First-principles data

According to r2SCAN with the coupling to phonons, Tc<sub>2</sub>BeSi<sub>2</sub> [I4/mmm] has an electronic specific heat coefficient γ calculated with r2SCAN of 23.13 mJ/(mol K²).
According to r2SCAN with the coupling to phonons, Nb2BeGe [P21/m] has an electronic specific heat coefficient γ calculated with r2SCAN of 2.50 mJ/(mol K²).
According to r2SCAN with the coupling to phonons, Tc<sub>2</sub>RhSi<sub>2</sub> [I4/mmm] has an electronic specific heat coefficient γ calculated with r2SCAN of 12.37 mJ/(mol K²).
According to r2SCAN with the coupling to phonons, Ti3Al [P63/mmc] has an electronic specific heat coefficient γ calculated with r2SCAN of 5.58 mJ/(mol K²).
At the r2SCAN with the coupling to phonons level, SrAgAl [P213] shows an electronic specific heat coefficient γ calculated with r2SCAN of 2.69 mJ/(mol K²).
At the r2SCAN with the coupling to phonons level, CaYAl<sub>2</sub>Si<sub>2</sub> [P-6m2] shows an electronic specific heat coefficient γ calculated with r2SCAN of 7.47 mJ/(mol K²).
According to r2SCAN with the coupling to phonons, Mo2IrB2 [Immm] has an electronic specific heat coefficient γ calculated with r2SCAN of 8.47 mJ/(mol K²).
According to r2SCAN with the coupling to phonons, La<sub>2</sub>CH [R-3m] has an electronic specific heat coefficient γ calculated with r2SCAN of 6.37 mJ/(mol K²).
At the r2SCAN with the coupling to phonons level, ErNb<sub>3</sub>C<sub>4</sub> [R-3m] shows an electronic specific heat coefficient γ calculated with r2SCAN of 11.99 mJ/(mol K²).
According to r2SCAN with the coupling to phonons, LaY<sub>2</sub>B<sub>6</sub>C<sub>3</sub> [R-3m] has an electronic specific heat coefficient γ calculated with r2SCAN of 9.37 mJ/(mol K²).
According to r2SCAN with the coupling to phonons, MgAlB<sub>4</sub> [P6/mmm] has an electronic specific heat coefficient γ calculated with r2SCAN of 1.88 mJ/(mol K²).
At the r2SCAN with the coupling to phonons level, NaPtH<sub>3</sub> [Pm-3m] shows an electronic specific heat coefficient γ calculated with r2SCAN of 1.61 mJ/(mol K²).
At the r2SCAN with the coupling to phonons level, B2 AgZn shows an electronic specific heat coefficient γ calculated with r2SCAN of 1.54 mJ/(mol K²).
At the r2SCAN with the coupling to phonons level, ScMgPd [P-62m] shows an electronic specific heat coefficient γ calculated with r2SCAN of 10.47 mJ/(mol K²).
At the r2SCAN with the coupling to phonons level, SmRh3B2 [P6/mmm] shows an electronic specific heat coefficient γ calculated with r2SCAN of 8.75 mJ/(mol K²).
According to r2SCAN with the coupling to phonons, Li<sub>2</sub>PdAs<sub>2</sub> [I4<sub>1</sub>/amd] has an electronic specific heat coefficient γ calculated with r2SCAN of 3.74 mJ/(mol K²).